Computed values

Crystal	Space group	Case	observed	Theory	Remark	Result
monoclinic arsenic telluride	-	-	formation enthalpy -0.0781 eV/atom (monoclinic, 298.15 K)	LAK	-	formation enthalpy 0.1 eV/atom
Ca2PtCuAl4	Amm2	-	-	r2SCAN meta-GGA	-	ρλ along the worst axis 18.0 ×10⁻¹⁶ Ω m²
Co2TeSeBr2	Pmm2	-	-	r²SCAN+rVV10	-	magnetic moment per atom 0.0 Bohr magnetons per atom
amorphous Si42.86N57.14	-	Sn dopant on a Si site, site average, E_F − E_V = 0, elemental references: α-Sn, Si	-	r2SCAN meta-GGA	the same calculation in HSE06 failed its lab check in oxides; a learned potential made the glass	formation energy of the defect with charge +1 4.30 eV; formation energy of the defect with charge 0 4.18 eV; formation energy of the defect with charge -1 6.21 eV; formation energy of the defect with charge -2 8.02 eV
K2CuCl3	Pnma	holes	-	HSE06 + spin-orbit coupling	-	Seebeck coefficient S at T = 600 K and doping concentration 1e+18 cm⁻³ 807 uV/K; Seebeck coefficient S at T = 600 K and doping concentration 1e+19 cm⁻³ 609 uV/K; Seebeck coefficient S at T = 600 K and doping concentration 1e+20 cm⁻³ 411 uV/K; Seebeck coefficient S at T = 600 K and doping concentration 1e+21 cm⁻³ 214 uV/K
Ca6Cu2Sn7	C2/m	-	-	r2SCAN meta-GGA	-	mean interband ε″ (800–2500 nm) 15
Ba7SiO4(BO3)3Br	P63mc	-	-	r²SCAN shifted to the HSE06 gap	-	direct optical absorption onset E_onset at 1 μm⁻¹ 6.12 eV; calculated onset energy in excess of the band gap E_g 0.10 eV; direct optical absorption onset E_onset at 10 μm⁻¹ 6.98 eV; 589 nm absorption coefficient due to k-conserving transitions 0.00 per μm; theoretical maximum power conversion efficiency of a 0.5 μm thick solar cell from direct absorption 0.0 %
Ag2Nb4O11	R-3c	-	-	r2SCAN meta-GGA	-	m_e* 1.80 m_0